Crystal, Space group, System, Method, Remark, Result
Ca2Pd4Ga3Sn, #115, "neutral V_Ga defect (4-fold site), 30 atoms per supercell, pure elements as reference", HSE06, doubtful: it includes the strain energy of another functional's geometry, energy of formation 1.36 eV
amorphous 45SnO2·19.4Al2O3·18.6In2O3·17.1Ga2O3, -, -, r²SCAN+rVV10, a learned potential made the glass, electronic contribution to the dielectric constant 3.88; relative permittivity ε_r (static) 13.6
RuPtCuAl3, #65, "SL with (m, n) = (2, 2)", r2SCAN, -, DOS near E_F (about ±0.4 eV) 0.291 states/eV per atom
Rb2Li3I5, C2/m, -, PET-MAD-S 1.6 (machine-learned potential), -, arithmetic mean of the Voigt and Reuss shear moduli 6.82 GPa; Young's modulus (Voigt–Reuss–Hill average) 17.39 GPa; highest Γ-point phonon frequency of the simulation cell 301.6 cm-1; VRH Poisson's ratio 0.275; polycrystalline P-wave velocity 2.409 km/s; polycrystalline transverse sound velocity 1.343 km/s